Computed values

| Crystal | Symmetry | Case | Method | Remark | Result |
|---|---|---|---|---|---|
| CuZn2GaTe4 | I-42m | - | r²SCAN+rVV10 and r²SCAN | - | Fröhlich electron-phonon coupling parameter for holes 0.297; Eb (hole polaron) 7.3 meV; effective LO phonon energy ħω_LO 25 meV |
| Hf3ZrTiSe9Cl | - | sheet, middle pair | DFT-HSE06 | doubtful: it includes the strain energy of another functional's geometry | E_int of the pair (< 0 for attraction) 0.247 eV |
| BaAg2Te2O8 | P1 | - | DFT-r2SCAN | - | volumetric mass density 5.97 g/cc; cohesive energy per atom 3.93 eV per atom |
| Au6CuAgSn6 | R3 | - | PET-OMat-S (machine-learned potential) | - | transverse sound velocity vt of the polycrystalline aggregate 0.905 km s⁻¹; elastic Debye temperature θD 106.6 K |